Computed values

Formula; Symmetry; Theory; Remark; Bulk over shear modulus; Longitudinal sound speed [km/s]; Transverse sound speed [km/s]; Mean sound speed [km/s]; Debye temperature [K]; Minimum lattice thermal conductivity [W/(m K)]
Ga2AuPdBa; #129; r2SCAN; metallic, and in good metals electrons carry most of the heat; 3.19; 3.35; 1.58; 1.78; 189; 0.46
Fe8Zr3Ge; #160; r2SCAN; metallic, and in good metals electrons carry most of the heat; 2.09; 5.62; 3.03; 3.39; 415; 1.1
Al16Ru7Ti6; #225; r2SCAN; metallic, and in good metals electrons carry most of the heat; 1.86; 6.98; 3.90; 4.34; 522; 1.3
Au2Pd2Sc3; #12; r2SCAN; metallic, and in good metals electrons carry most of the heat; 3.38; 4.04; 1.86; 2.10; 238; 0.63
Zn4Ag3; #176; r2SCAN; metallic, and in good metals electrons carry most of the heat; 3.51; 3.99; 1.81; 2.04; 245; 0.69
RuFe2MgC; #123; r2SCAN; metallic, and in good metals electrons carry most of the heat; 1.74; 6.66; 3.80; 4.23; 546; 1.5
ZrPdSi3; P2/m; r2SCAN; metallic, and in good metals electrons carry most of the heat; 2.06; 6.45; 3.50; 3.91; 457; 1.2
La2Te; #139; r2SCAN+rVV10; metallic, and in good metals electrons carry most of the heat; 2.04; 3.69; 2.01; 2.24; 211; 0.43
Ga9Ru5Ca2; #139; r2SCAN; metallic, and in good metals electrons carry most of the heat; 1.79; 5.46; 3.09; 3.43; 408; 1.0
GaMn4Ti; #12; r2SCAN; metallic, and in good metals electrons carry most of the heat; 1.44; 5.13; 3.08; 3.41; 415; 1.1
CaAu4Al2; I4/mmm; r2SCAN; metallic, and in good metals electrons carry most of the heat; 3.85; 3.67; 1.61; 1.82; 206; 0.55
Sn2NiSc6; #189; r2SCAN; metallic, and in good metals electrons carry most of the heat; 1.80; 5.31; 3.00; 3.33; 354; 0.80